Computed values

| Formula | Symmetry | Case | Method | Coefficient of the T-linear term in the electronic heat capacity [mJ/(mol K²)] |
|---|---|---|---|---|
| Zr$_4$CoAg(110) slab | P4/mmm, #123 | slab thickness = 6.8 Å | PBEsol+DMFT | 24.324 |